{"formula": "TlSbTe2 (thallium antimony telluride)", "sg": "R-3m, No. 166", "xc": "r2SCAN+rVV10", "distance to the convex hull [meV atom⁻¹]": 0.0, "cohesive energy per atom [eV per atom]": 2.78, "density [g cm⁻³]": 7.25, "formation enthalpy with spin-orbit coupling [eV per atom]": -0.209, "expt.": "density = 7.26 g/cm³"}
{"formula": "C6H14N8O2", "sg": "C2/c, No. 15", "xc": "r2SCAN+rVV10", "distance to the convex hull [meV atom⁻¹]": 208, "cohesive energy per atom [eV per atom]": 4.31, "density [g cm⁻³]": 1.48}
{"formula": "C12H8CoN4O2", "sg": "P21/c", "xc": "r2SCAN+rVV10", "distance to the convex hull [meV atom⁻¹]": 242, "cohesive energy per atom [eV per atom]": 5.32, "density [g cm⁻³]": 1.80}
{"formula": "Ba2PbAs2O8", "sg": "R-3m, No. 166", "xc": "DFT-r2SCAN", "distance to the convex hull [meV atom⁻¹]": 11, "cohesive energy per atom [eV per atom]": 4.88, "density [g cm⁻³]": 6.30, "formation enthalpy with spin-orbit coupling [eV per atom]": -2.128}
{"formula": "Ti3Mg2YS8", "sg": "R-3m, No. 166", "xc": "DFT-r2SCAN", "distance to the convex hull [meV atom⁻¹]": 71, "cohesive energy per atom [eV per atom]": 4.95, "density [g cm⁻³]": 3.03}
{"formula": "ScBaNaF6", "sg": "P-31c, No. 163", "xc": "DFT-r2SCAN", "distance to the convex hull [meV atom⁻¹]": 39, "cohesive energy per atom [eV per atom]": 5.34, "density [g cm⁻³]": 3.47}
{"formula": "ordered Na0.5Li0.5Br0.5Cl0.5", "sg": "P63mc, No. 186", "xc": "r2SCAN+rVV10", "distance to the convex hull [meV atom⁻¹]": 56, "cohesive energy per atom [eV per atom]": 3.29, "density [g cm⁻³]": 2.54}
{"formula": "AuClF2", "sg": "Pnna, No. 52", "xc": "r2SCAN+rVV10", "distance to the convex hull [meV atom⁻¹]": 0.0, "cohesive energy per atom [eV per atom]": 2.67, "density [g cm⁻³]": 6.40, "formation enthalpy with spin-orbit coupling [eV per atom]": -0.968}